DFT results

Within PET-OMat-S (machine-learned potential), InTe3 [R3m] is found to have a volume of the conventional unit cell (hexagonal axes, 12 atoms) of 379.9 Å³.
Within BEEF-vdW, orthorhombic TiNi3 [Pmmn] is found to have a unit cell volume (8 atoms) of 95.61 Å³.
monoclinic Cs2MgI4 [P21/m] was studied in r2SCAN+rVV10, where its volume of the unit cell equals 657.3 Å³, its number of atoms in the cell equals 14 and its volume per atom equals 46.95 Å³.
Within DFT (PBE), rock-salt CaSe [Fm-3m] is found to have a unit-cell volume (Z = 4) of 211.2 Å³.
Within r2SCAN meta-GGA, orthorhombic CsW2O6 [Cmmm] is found to have a volume of the unit cell (Z = 2) of 274.0 Å³.
orthorhombic GaAsO4 [C2221] was studied in r2SCAN meta-GGA, where its unit cell volume equals 355.7 Å³ and its number of atoms in the cell equals 24.
Sr8As5Cl [I-4] was studied in r2SCAN+rVV10, where its unit-cell volume equals 834.1 Å³ and its number of formula units Z equals 2.
BaSi2 [P4332] was studied in DFT-LDA, where its cell volume (12 atoms) equals 289.6 Å³.
Within DFT (PBE), orthorhombic HfTaNbTiO8 [Cmm2] is found to have a volume of the conventional unit cell (24 atoms) of 287.8 Å³.
monoclinic Sn3SiO8 [C2/m] was studied in rigid-ion Morse (force field), where its unit cell volume equals 263.8 Å³ and its number of formula units Z equals 2.
Within MACE-MPA-0 (machine-learned potential), monoclinic SrMgO4 [C2] is found to have a unit cell volume of 152.3 Å³ and a number of formula units Z of 2.
Within r2SCAN+rVV10, tetragonal RbCdCl3 [P4/mmm] is found to have a unit cell volume of 132.6 Å³, a number of atoms in the cell of 5 and a volume per atom of 26.52 Å³.
Os2Sb2TeS [P-1] was studied in MACE-MPA-0+D3(BJ) (machine-learned potential), where its unit-cell volume equals 242.7 Å³ and its number of formula units Z equals 2.
CdAg [Pm-3m] was studied in LAK, where its unit cell volume equals 41.68 Å³ and its number of atoms in the cell equals 2.
Within r2SCAN meta-GGA, monoclinic NiRhIr [C2/m] is found to have a unit cell volume (Z = 4) of 155.5 Å³.
hexagonal MoMn6Co [P-6m2] was studied in vdW-DF-cx, where its unit cell volume equals 88.60 Å³ and its number of formula units Z equals 1.